DFT results

[r2SCAN+rVV10 and r2SCAN] BaB2Se4 [#9]: largest shear thickness coupling k2 = 10.9 %, largest clamped film e31f = 0.53 C/m², largest harvesting figure = 3.3 GPa
[r2SCAN] Cu2HgSiTe2S2 [C2]: largest shear thickness coupling k2 = 1.7 %, largest clamped film e31f = 0.37 C/m², largest harvesting figure = 1.0 GPa